Calculated properties

formula	symmetry	method	remark	result
MoTi$_{3}$Si$_{4}$	Pmm2	PET-OMat-S (machine-learned potential)	-	bulk elastic modulus 150 GPa
CdSiPAs	I2$_{1}$2$_{1}$2$_{1}$	GGA-PBEsol	without LO-TO splitting	highest-frequency Γ mode without LO–TO splitting 458 cm-1